Crystal; Space group; Case; Theory; Result; expt.
Y2Sc2CSb2; I4/mmm; 121Sb Mössbauer spectrum; r²SCAN; "chemical isomer shift of antimony with respect to InSb 1.92 mm/s; Sb quadrupole interaction eQV_zz 0.13 mm/s; EFG V_zz (Sb) -0.29 ×10²¹ V/m²; η of the EFG at Sb 0.00"; -
Mg₂AlNO₂; Cmc2₁; -; MS1; formation energy -2.30 eV/atom; -
Ag₂ZrTeO₆; R-3; negative charge carriers (e⁻); r2SCAN + SOC; "S at carrier concentration 1e+18 cm⁻³ and T = 600 K -528 μV/K; S at carrier concentration 1e+19 cm⁻³ and T = 600 K -338 μV/K; S at carrier concentration 1e+20 cm⁻³ and T = 600 K -190 μV/K; S at carrier concentration 1e+21 cm⁻³ and T = 600 K -75 μV/K"; -
Ni₂Al; I4/mmm; -; MACE-MPA-0 (machine-learned potential); atomic volume 11.6 Å³ per atom; -
KV2S2O; P4/mmm; -0.8% biaxial strain in the (001) plane; PBEsol+DMFT; "maximum PM-phase persistent d-shell moment 1.906 μ_B; max. instantaneous d moment 2.365 μ_B"; -
PtS; P4₂/m; S-site F, optimal growth conditions for forming the defect; r2SCAN with HSE06 band edges; formation energy ΔE_f with the Fermi level at the center of the bandgap 1.07 eV; -
Sr₅Al₅Bi; P-6m2; -; r²SCAN; maximum ρλ over the transport axes 282 ×10⁻¹⁶ Ω m²; -
cubic BAs; F-43m; -; r2SCAN + SOC; undoped Seebeck coefficient at 900 K in the density-of-states scattering model 272 μV/K; -
iridarsenite (IrAs₂); P2₁/c; for T = 600 K; r²SCAN; "Λ_median of heat-carrying phonons 65 nm; median speed of heat-carrying phonons 2.8 km/s; median relaxation time of heat-carrying phonons 20 ps"; -
TaV₂ Laves phase; Fd-3m; -; r²SCAN; incompressibility 208 GPa; bulk modulus 194 GPa (C15, 298 K)
Pd₆GeSb₂; P-62m; -; r²SCAN; "Pd–Ge nearest-neighbor distance 2.52 angstrom; Pd–Sb nearest-neighbor distance 2.65 angstrom"; -
As₂Te₃(001)/Ba₄Sb₂O(101); -; -; r2SCAN+rVV10 with HSE06 band edges; "ΔE_v (As₂Te₃ relative to Ba₄Sb₂O) -0.200 eV; ΔE_c (As₂Te₃ relative to Ba₄Sb₂O) -0.490 eV"; -